Computed values

crystal; symmetry; functional; unit cell volume (hexagonal axes) [Å³]; number of atoms in the cell
HgCdO2; R-3m; r2SCAN+rVV10; 193.4; 12